1. monoclinic Pt2GeO6 (#12): LDA (remark: doubtful: it includes the strain energy of another functional's geometry) formation energy from the elements -1.17 eV per atom
2. monoclinic BaPt2AsSb (#11), (010) surface, t_film = 9.3 Å: MVS work function Φ 3.78 eV
3. CsNaPbF6 (P312): r²SCAN density-of-states mass of conduction electrons 1.3 mₑ, effective conduction band density of states (300 K) 3.9e+19 cm⁻³, energy separation to the next conduction band 4.35 eV, hole effective mass 7.7 mₑ, valence band DOS mass 21 mₑ, effective density of states in the valence band at room temperature 2.5e+21 cm⁻³
4. rhombohedral BaMgPbAs2 (#166), (0001) surface: r²SCAN+rVV10 surface ionization potential (IP) 3.94 eV
5. tetragonal La2AlSi2 (#127): r²SCAN ε2 at 0.5 eV excluding the intraband (Drude) term 27, ε2 at 0.75 eV excluding the intraband (Drude) term 24, ε2 at 1 eV excluding the intraband (Drude) term 21, ε2 at 1.25 eV excluding the intraband (Drude) term 22, ε2 at 1.5 eV excluding the intraband (Drude) term 29, ε2 at 2 eV excluding the intraband (Drude) term 27
6. tetragonal NbGa2Al (#119): r²SCAN worst-axis ρ0λ 66.0 ×10⁻¹⁶ Ω m²
7. tetragonal Sc4Ag (#139): r²SCAN net spin moment 0.67 Bohr magnetons per atom
8. cubic quadruple perovskite LaMn7O12, Ge atom occupying a Mn lattice site (4-fold site), 1 out of 14: r²SCAN substitution energy 2.41 eV